| Compound | Space group | Method | Result |
|---|---|---|---|
| tetragonal Ga2Os3Ge3 | P-4n2, no. 118 | r2SCAN | total magnetic moment 0.00 μB per formula unit |
| tetragonal CuTiSiAs | P4/nmm, no. 129 | r2SCAN | magnetic moment 0.00 μB/formula unit |
| orthorhombic CsSbTeO6 | Imma, no. 74 | PBE | magnetic moment per formula unit 0.00 μB |
| CoNi2PdN | P4/mmm | r2SCAN | total magnetic moment per formula unit 3.33 μB |